monoclinic YAs3O9 (space group Cc) | r2SCAN shifted to the HSE06 gap | refractive index at 589 nm (along b) 1.66 | refractive index at 589 nm (nearly perpendicular to the ab plane) 1.67 | refractive index at 589 nm (at 3° from a) 1.68
monoclinic CsTlAgCl3 (space group P21/m) | r2SCAN+rVV10 shifted to the HSE06 gap | refractive index at 589 nm (at 25° from a) 1.82 | refractive index at 589 nm (along b) 1.85 | refractive index at 589 nm (at 36° from c) 1.85
orthorhombic Tl2ScIO8 (space group Cmmm) | r2SCAN shifted to the HSE06 gap | refractive index at 589 nm (along a) 2.37 | refractive index at 589 nm (along b) 2.17 | refractive index at 589 nm (along c) 2.30
monoclinic CsRbGeTeS2 (space group C2/m) | r2SCAN+rVV10 shifted to the HSE06 gap | refractive index at 589 nm (along b) 1.99 | refractive index at 589 nm (at 16° from c) 2.13 | refractive index at 589 nm (at 23° from a) 2.28
CaB4Se7 (space group Pmn21) | r2SCAN shifted to the HSE06 gap | refractive index at 589 nm (along a) 2.75 | refractive index at 589 nm (along b) 2.70 | refractive index at 589 nm (along c) 2.74
trigonal CsHgCrBr6 (space group P312) | r2SCAN+U+rVV10 shifted to the HSE06 gap | refractive index at 589 nm (across c) 2.01 | refractive index at 589 nm (along c) 1.94
monoclinic Bi2FeF8 (space group C2/m) | r2SCAN+U shifted to the HSE06 gap | refractive index at 589 nm (at 15° from c) 1.76 | refractive index at 589 nm (along b) 1.77 | refractive index at 589 nm (at 34° from a) 1.78
tetragonal AlTaVO6 (space group P42nm) | r2SCAN+U shifted to the HSE06 gap | refractive index at 589 nm (across c) 2.27 | refractive index at 589 nm (along c) 2.33
triclinic SrLa2Co3O9 (space group P-1) | r2SCAN+U shifted to the HSE06 gap | refractive index at 589 nm (at 27° from c) 3.37 | refractive index at 589 nm (at 57° from a) 3.45 | refractive index at 589 nm (at 40° from a) 4.02
monoclinic Li2CeBiS4 (space group P2/m) | r2SCAN shifted to the HSE06 gap | refractive index at 589 nm (nearly perpendicular to the bc plane) 2.44 | refractive index at 589 nm (at 3° from c) 2.54 | refractive index at 589 nm (along b) 2.57
orthorhombic K4U3O10 (space group Cmmm) | r2SCAN+U shifted to the HSE06 gap | refractive index at 589 nm (along a) 1.98 | refractive index at 589 nm (along b) 2.00 | refractive index at 589 nm (along c) 1.98
monoclinic Rb6Te2O9 (space group C2/c) | r2SCAN shifted to the HSE06 gap | refractive index at 589 nm (at 9° from a) 1.67 | refractive index at 589 nm (nearly perpendicular to the ab plane) 1.68 | refractive index at 589 nm (along b) 1.69
monoclinic Na2Te2O5 (space group C2/c) | r2SCAN shifted to the HSE06 gap | refractive index at 589 nm (along b) 1.92 | refractive index at 589 nm (at 16° from c) 1.95 | refractive index at 589 nm (at 28° from a) 2.10
monoclinic Sr2PdSn2O8 (space group C2/m) | r2SCAN shifted to the HSE06 gap | refractive index at 589 nm (nearly perpendicular to the bc plane) 1.97 | refractive index at 589 nm (along b) 2.07 | refractive index at 589 nm (at 6° from c) 2.15
monoclinic K3NbO(PO4)2 (space group P21/c) | r2SCAN shifted to the HSE06 gap | refractive index at 589 nm (along b) 1.69 | refractive index at 589 nm (at 15° from a) 1.70 | refractive index at 589 nm (at 15° from c) 1.71
tetragonal Ag3CuIn4Te8 (space group P-4) | r2SCAN+rVV10 shifted to the HSE06 gap | refractive index at 589 nm (across c) 3.79 | refractive index at 589 nm (along c) 3.73
monoclinic Ca4SnSe5 (space group C2/m) | r2SCAN+rVV10 shifted to the HSE06 gap | refractive index at 589 nm (at 58° from c) 2.71 | refractive index at 589 nm (along b) 2.72 | refractive index at 589 nm (at 29° from a) 2.74
monoclinic LaCuSnS3 (space group P21/m) | r2SCAN shifted to the HSE06 gap | refractive index at 589 nm (along a) 3.08 | refractive index at 589 nm (along b) 3.39 | refractive index at 589 nm (perpendicular to the ab plane) 3.62
tetragonal PaCl4 (space group I41/amd) | r2SCAN+rVV10 shifted to the HSE06 gap | refractive index at 589 nm (across c) 1.95 | refractive index at 589 nm (along c) 1.89
rhombohedral Tl6HgBr8 (space group R-3) | r2SCAN+rVV10 shifted to the HSE06 gap | refractive index at 589 nm (across c) 2.36 | refractive index at 589 nm (along c) 2.39
monoclinic RaU(PO4)2 (space group C2/c) | r2SCAN+U shifted to the HSE06 gap | refractive index at 589 nm (along a) 1.78 | refractive index at 589 nm (perpendicular to the ab plane) 1.80 | refractive index at 589 nm (along b) 1.81
trigonal Li6HfZr2N6 (space group P-31m) | r2SCAN shifted to the HSE06 gap | refractive index at 589 nm (across c) 2.77 | refractive index at 589 nm (along c) 2.44
Re2NS2Cl11 (space group C2/c) | r2SCAN+rVV10 shifted to the HSE06 gap | refractive index at 589 nm (along b) 2.23 | refractive index at 589 nm (at 25° from c) 2.43 | refractive index at 589 nm (at 42° from a) 2.70
trigonal KYCdCl6 (space group P-31c) | r2SCAN+rVV10 shifted to the HSE06 gap | refractive index at 589 nm (across c) 1.72 | refractive index at 589 nm (along c) 1.70